Compound & Space group & Theory & Remark & Mixing energy relative to HfH$_{2}$Se$_{2}$ and HfH$_{2}$S$_{2}$ in the C2/m structure [meV per atom] \\
\hline
Hf$_{2}$H$_{4}$Se$_{3}$S & No. 8 & r2SCAN+D3(BJ)-ATM & doubtful: the cell and its end members may not have kept one structure & 0.436 \\